Computed values

Within r2SCAN+U shifted to the HSE06 gap, orthorhombic WFeBa₂O₆ in #71 is found to have a direct absorption at 589 nm of 0.0051 per μm and an efficiency of an ideal solar cell 0.5 μm thick by direct absorption of 10.4 %.